Ca3Ga3TaSi2O14 in P321
functional: DFT-r2SCAN
highest mode slope: 3.3 cm-1/GPa
highest mode Gruneisen parameter: 0.37
least Gruneisen parameter of modes from 50 cm-1: -2.1
bulk modulus: 111 GPa

CoPt12In3 in P4/mmm
functional: DFT-r2SCAN
field gradient Vzz (Co): -3.71 ×10²¹ V/m²
field gradient's asymmetry (Co): 0.00
quadrupole coupling size (Co): 37.7 MHz
highest NQR line (Co): 8.07 MHz

GeAs$_4$Se$_7$ in P$\bar{3}$m1
functional: HSE06+SOC
undoped conductivity over relaxation time (a, 600 K): 0.018 ×10¹⁸ per Ω m s
undoped conductivity over relaxation time (a, 900 K): 0.23 ×10¹⁸ per Ω m s

alpha-Al$_2$Ca$_3$N$_4$
functional: DFT-HSE06
electronic permittivity: 4.83
refractive index: 2.20
birefringence: 0.046
reflectance below the gap: 0.140
electronic polarisability: 16.3 Å³ per formula unit

digallium trisulfide (Ga$_2$S$_3$) in Cmc2$_1$, ultrathin sheet, 2 layers
functional: rVV10
cleavage energy: 0.37 J/m²

Sn$_6$Ti$_{10}$B in P$\bar{3}$1m, 119Sn Mössbauer spectrum
functional: DFT-r2SCAN
isomer shift against CaSnO3 or SnO2 (Sn): 1.71 mm/s
quadrupole splitting (Sn): 1.26 mm/s
field gradient Vzz (Sn): -13.4 ×10²¹ V/m²
field gradient's asymmetry (Sn): 0.93

Sr3BiBr3 in Pm-3m
functional: SG4
energy of formation: -1.70 eV per atom

Gd$_5$O$_{10}$Te$_2$I$_3$ in C2/m
functional: DFT-r2SCAN
net moment: 0.00 μB per atom